Calculated properties

Formula  Space group  Method  Result
rock-salt RbCl  -  LAK  unit cell volume (Z = 4) 282.6 Å³
TiNbCN  #160  revTPSS  unit cell volume (hexagonal axes, Z = 3) 124.7 Å³; volume per atom 10.40 Å³
Cs2ScBr5  #123  r2SCAN+rVV10  unit cell volume (8 atoms) 311.4 Å³; volume per atom 38.93 Å³
RaMnCl5  #9  r2SCAN+U+rVV10  unit cell volume (Z = 4) 715.7 Å³
CsLiSO4  #62  PBE0  unit cell volume (28 atoms) 463.7 Å³; volume per atom 16.56 Å³
VTaSi2  #47  SCAN  unit cell volume (Z = 1) 56.51 Å³; volume per atom 14.13 Å³
Cs2ZnH4  #139  DFT (r2SCAN)  unit cell volume 257.6 Å³; number of atoms in the cell 14
LaInSeS  #6  DFT (r2SCAN)  unit cell volume 102.8 Å³; number of atoms in the cell 4
LiHg2  P6222  DFT (r2SCAN)  unit cell volume 188.3 Å³; number of formula units Z 3; volume per atom 20.92 Å³
In2Al3As2Sb3  R3m  DFT (LDA)  unit cell volume (hexagonal axes) 840.7 Å³; number of formula units Z 3
AuCu2  #164  MS2  unit cell volume (3 atoms) 41.07 Å³; volume per atom 13.69 Å³
K2Pb2Se3  #146  DFT-PBEsol  unit cell volume (hexagonal axes) 1304 Å³; number of formula units Z 6